[r2SCAN+rVV10] (NH4)2Cd3(SO4)3(OH)2·2H2O [Cmc2_1]: in-plane me* = 0.51 mₑ, me* (DOS) = 0.54 mₑ, CB effective density of states at 300 K = 1e+19 cm^-3, splitting between the lowest and second-lowest conduction bands = 1.45 eV, mh = 13 mₑ, in-plane hole effective mass = 11 mₑ
[DFT-HSE06] F-43m CdS(110) on I-42d ZnSnP2(110) (remark: not checked against measurements): valence-band offset (CdS minus ZnSnP2) = -1.06 eV, conduction-band offset (CdS minus ZnSnP2) = -0.67 eV
[DFT-r2SCAN] amorphous Ni76Si12W12 (remark: a learned potential made the glass; some cells are partly ordered): density = 10.3 g/cm3
[DFT-r2SCAN] CrMn2Zn [P4/mmm]: absorptive part of the interband relative permittivity at 0.5 eV = 28, absorptive part of the interband relative permittivity at 0.75 eV = 22, absorptive part of the interband relative permittivity at 1 eV = 28, absorptive part of the interband relative permittivity at 1.25 eV = 23, absorptive part of the interband relative permittivity at 1.5 eV = 21, absorptive part of the interband relative permittivity at 2 eV = 14
[DFT-r2SCAN] LaIr2SnP [P4/nmm]: electric field gradient (EFG) Vzz at lanthanum nuclei = -3.95 ×10²¹ V/m², quadrupole asymmetry parameter for lanthanum = 0.00, absolute value of the nuclear quadrupole coupling constant of lanthanum = 19.7 MHz, highest nuclear quadrupole resonance frequency of lanthanum = 4.22 MHz, electric field gradient (EFG) Vzz at tin nuclei = -3.55 ×10²¹ V/m², quadrupole asymmetry parameter for tin = 0.00
[r2SCAN + spin-orbit coupling] LaPdSbO6 [P312], n-type carriers: (PF/τ)_max (300 K) = 14 ×10¹⁰ W/(m K² s), (PF/τ)_max (600 K) = 26 ×10¹⁰ W/(m K² s), (PF/τ)_max (900 K) = 28 ×10¹⁰ W/(m K² s)
[DFT-r2SCAN] NbMoHfTiO8 [P2]: formation energy from the elements = -3.01 eV/atom
[DFT-r2SCAN] Ca2ZnSn [Fm-3m]: PDOS(EF) of calcium 3d orbitals per eV per atom of Ca = 0.21, PDOS(EF) of zinc 3d orbitals per eV per atom of Zn = 0.001, PDOS(EF) of tin 5s orbitals per eV per atom of Sn = 0.004, PDOS(EF) of tin 5p orbitals per eV per atom of Sn = 0.060
[DFT-r2SCAN] NbRhPdPt [I-4m2] (remark: metallic, and in good metals electrons carry most of the heat): κe (Wiedemann–Franz, 300 K) = 35 W/mK, ratio of bulk modulus to shear modulus = 2.42, longitudinal acoustic velocity = 5.35 km s⁻¹, vt = 2.76 km s⁻¹, mean acoustic wave velocity = 3.09 km s⁻¹, Debye temp. = 372 K, minimal lattice thermal conductivity (k_min) = 0.99 W/mK
[DFT-r2SCAN] Na2MgPuS4 [P2/m]: formation energy from the elements = -1.67 eV/atom
[DFT (LDA)] Ru2CoNi3Al6 [P3m1], neutral Co vacancy defect, 48-atom cell, from the pure elements (remark: doubtful: it includes the strain energy of another functional's geometry): E_f = 1.49 eV
[DFT-r2SCAN] Sc4CoIr2 [R-3m]: DOS(EF) = 0.56 per eV per atom
[DFT-r2SCAN] ZrAgAu2 [Pmmn]: ε1 at 633 nm = -1.1, optical dielectric constant (imaginary part, 633 nm) = 19
[DFT-r2SCAN] LuYCo4 [P-3m1], no spin: bulk modulus K = 152 GPa
[r2SCAN+rVV10] NiS6F2 [C2/m]: energy above the convex hull = 211 meV atom⁻¹, E_coh per atom = 3.34 eV/atom, density = 2.86 g/cm3
[r2SCAN + spin-orbit coupling] SnP2S6 [R3]: undoped Seebeck coefficient at 900 K in the density-of-states scattering model = -737 μV/K